First-principles data

Crystal	Space group	Theory	Result
V₇Se₁₂	C2/m	r2SCAN+rVV10	elastic constant (C46) -0.6 GPa
Ta2VSb	Ama2	r²SCAN	elastic constant (C44) 139 GPa; elastic constant (C55) 64.0 GPa; elastic constant (C66) 66.8 GPa
CaTiIr	P4/nmm	r²SCAN	elastic constant (C11) 102 GPa; elastic constant (C12) 89.6 GPa; elastic constant (C13) 58.6 GPa; elastic constant (C33) 63.7 GPa; elastic constant (C44) 16.3 GPa; elastic constant (C66) 37.0 GPa
Ba₆S₅F	C2/m	r2SCAN+rVV10	elastic constant (C46) 10.6 GPa
V₂BiO₆	P1̄	r2SCAN+U	elastic constant (C45) -0.3 GPa; elastic constant (C46) 7.6 GPa; elastic constant (C56) -5.3 GPa
Pd₅MgSb	P4/mmm	r²SCAN	elastic constant (C11) 184 GPa; elastic constant (C12) 110 GPa; elastic constant (C13) 123 GPa; elastic constant (C33) 182 GPa; elastic constant (C44) 74.7 GPa; elastic constant (C66) 64.0 GPa
Ga₅Cu₂Mg₄	P2/m	r²SCAN	elastic constant (C44) 34.3 GPa; elastic constant (C55) 38.1 GPa; elastic constant (C66) 33.6 GPa; elastic constant (C15) -9.3 GPa; elastic constant (C25) 2.6 GPa; elastic constant (C35) 5.0 GPa
La6Sn2NF	Fm-3m	r2SCAN+rVV10	elastic constant (C11) 132 GPa; elastic constant (C12) 37.1 GPa; elastic constant (C44) 28.6 GPa